DFT results

Within r²SCAN, orthorhombic MoPt₂GeSi₂ [Pmc2₁, no. 26] is found to have a volume of the unit cell of 181.3 Å³ and a number of formula units Z of 2.

Within r²SCAN, cubic RhBi₂ [Pa3̄, no. 205] is found to have a volume of the unit cell (Z = 4) of 296.4 Å³.